Simulation summary

Br₃Ca₃P (space group No. 221), -1.5% uniaxial strain along [001] by WC -> strain-induced change in total energy 1.925 meV/atom, σ (uniaxial, tension positive) -1.524 GPa
lithium thiogermanate (space group No. 62) by HSE -> optical dielectric constant 3.98, optical refractive index 1.99, birefringence Δn 0.114, normal-incidence reflectance below the band gap 0.110, electronic polarizability α_e 20.0 Å³ per formula unit